Formula; Symmetry; System; Theory; Remark; Result; measured
Ti2SbS; R3m; -; DFT-HSE06; -; enthalpy of formation -0.97 eV per atom; -
MgHg₂S₃; Cmc2₁, no. 36; point defect Hg_Mg, in the growth that favours it most; r2SCAN+rVV10 with HSE06 band edges; -; formation energy ΔE_f with the Fermi level at the center of the bandgap 0.06 eV; -
Ni₃Sb; P6₃/mmc, no. 194; at 20 GPa; DFT-r2SCAN; -; average DOS within approximately ±0.2 eV of the Fermi level 0.652 states/eV per atom; -
MgAg6In; Amm2; -; DFT-r2SCAN; -; "C11 156 GPa; C12 58.6 GPa; C13 62.5 GPa; C22 136 GPa; C23 84.7 GPa; C33 117 GPa"; -
Ca₂Ag₄InSn₃; P4̄m2, no. 115; -; DFT-r2SCAN; -; "minimum silver–tin bond distance d_min 2.67 Å; minimum silver–indium bond distance d_min 2.83 Å; minimum calcium–tin bond distance d_min 3.38 Å"; -
PuNi₂GeH; Cmcm, no. 63; -; DFT-r2SCAN; -; "4s-projected electron count per Ge site in the occupied bands 1.3; barycentre of the filled part of the Ge 4s band referenced to the Fermi energy -9.49 eV; 4p-projected electron count per Ge site in the occupied bands 3.0; barycentre of the filled part of the Ge 4p band referenced to the Fermi energy -3.60 eV; 1s-projected electron count per H site in the occupied bands 1.1; barycentre of the filled part of the H 1s band referenced to the Fermi energy -6.18 eV"; -
Ba₃Al₂P₄; C2/c, no. 15; -; r2SCAN+rVV10; -; "modulus of elasticity in shear 22.6 GPa; Young's modulus 58.8 GPa; Poisson's ratio (μ) 0.30; ρ 3.94 g/cm^3; B 49.3 GPa; A^U 2.1"; Ba3Al2P4 (orthorhombic): density = 4.042 g/cm³ (200 K, X-ray density)
MgCd3SeTe2S; Pm; -; BEEF-vdW; -; "hole effective mass (harmonic mean over directions) 0.246 mₑ; highest zone-center phonon frequency of the computed cell 315.0 cm-1; ΔE_mix vs. Amm2 MgCd₃SeTe₃ and Amm2 MgCd₃SeS₃ 27.59 meV/atom"; -
Ca₃HfNb₃N₈; R3̄m, no. 166; -; DFT-r2SCAN; -; "imaginary part of the interband dielectric function at 0.5 eV 5.5; imaginary part of the interband dielectric function at 0.75 eV 1.0; imaginary part of the interband dielectric function at 1 eV 0.50; imaginary part of the interband dielectric function at 1.25 eV 1.5; imaginary part of the interband dielectric function at 1.5 eV 0.61; imaginary part of the interband dielectric function at 2 eV 0.96"; -
InAlBSb3; P3m1; -; DFT-PBEsol; without LO-TO splitting; highest optical phonon frequency at Γ 526 cm-1; -
Mg₂WMoO₆; P1, no. 1; -; r2SCAN+U; -; bulk modulus B_0 184 GPa; -
amorphous Si₀.₅₈Al₀.₃₂B₀.₁Ox; -; -; r2SCAN+rVV10; a learned potential made the glass; "harmonic specific heat at 100 K 0.266 J/(g K); harmonic specific heat at 150 K 0.423 J/(g K); harmonic specific heat at 200 K 0.557 J/(g K); harmonic specific heat at 250 K 0.670 J/(g K); harmonic specific heat at room temperature 0.763 J/(g K); harmonic specific heat at 400 K 0.905 J/(g K)"; -
Y₂PtS; R3̄m, no. 166; -; DFT-r2SCAN; -; calculated E_g 0.00 eV; -
SrRhSi2; Cmcm; (110) surface; DFT-r2SCAN; -; surface energy σ 1.01 J/m^2; -
CaCeO2Te; I4mm; -; r2SCAN shifted to the HSE06 gap; -; "calculated absorption edge offset above E_g 0.05 eV; absorption threshold for vertical transitions at α = 10 μm⁻¹ 1.24 eV; optical absorption coefficient for vertical transitions at a wavelength of 589 nm 21 per μm; ideal solar cell efficiency for a 0.5 μm thick absorber with direct absorption only 31.3 %"; -
Cu₂HfTe₂S; C2/m, no. 12; point defect V_Cu, site 4i at 0.29 0 0.58; r2SCAN with HSE06 band edges; -; "(0/1-) thermodynamic transition level above the valence band edge 0.02 eV; (0/1-) thermodynamic transition level below the conduction band edge 0.38 eV"; -